First-principles data

RPBE gives C15 HfV2 [Fd-3m] a cell volume of 402.5 Å³ and a number of atoms in the cell of 24. LDA gives CsCl-type platinum manganese (remark: not the ground state) a cell volume (Z = 1) of 28.11 Å³.